{"formula": "Al3 Ca2 O6", "sg": "I-43m", "case": "gap: G0W0", "xc": "the Bethe-Salpeter equation (on r2SCAN's bands)", "binding energy of the lowest singlet exciton by the Bethe-Salpeter equation [eV]": 0.650, "separation of the first bright exciton from the lowest singlet [meV]": 0.000, "separation of the lowest singlet from the first that isn't dark [meV]": 0.000, "total oscillator strength of the first bright exciton [per nm³]": 4.29, "best-polarised oscillator strength of the first bright exciton [per nm³]": 4.3, "height of the lowest singlet exciton above the lowest triplet [meV]": 901.2}
{"formula": "Rb2 Te3", "sg": "Pnma", "xc": "the Bethe-Salpeter equation (on r2SCAN's bands)", "binding energy of the lowest singlet exciton by the Bethe-Salpeter equation [eV]": 0.378, "height of the lowest singlet exciton above the lowest triplet [meV]": 169.0, "separation of the lowest singlet from the first that isn't dark [meV]": 161}
{"formula": "Pt1 Rb2", "sg": "Pn-3m", "xc": "the Bethe-Salpeter equation (on r2SCAN's bands)", "binding energy of the lowest singlet exciton by the Bethe-Salpeter equation [eV]": 0.619, "height of the lowest singlet exciton above the lowest triplet [meV]": 370.4, "best-polarised oscillator strength of the first bright exciton [per nm³]": 1.0, "total oscillator strength of the first bright exciton [per nm³]": 1.03, "separation of the lowest singlet from the first that isn't dark [meV]": 0.000, "height of the first bright exciton above the lowest singlet [meV]": 0.000}
{"formula": "Bi2 Mg1 Nb2 O9", "sg": "I4/mmm", "xc": "the Bethe-Salpeter equation (on r2SCAN's bands)", "binding energy of the lowest singlet exciton by the Bethe-Salpeter equation [eV]": 0.228, "separation of the lowest singlet from the first that isn't dark [meV]": 228}